Computed values

* HfPd2Zn2 (C2/c): r2SCAN reflectivity at 450 nm 49 %, reflectivity at 550 nm 53 %, reflectivity at 633 nm 57 %, reflectivity at 650 nm 58 %
* a-Zr<sub>0.79</sub>Si<sub>0.21</sub>: r2SCAN (remark: a learned potential made the glass) harmonic c<sub>V</sub> at 500 K 0.312 J/g·K, harmonic c<sub>V</sub> at 600 K 0.315 J/g·K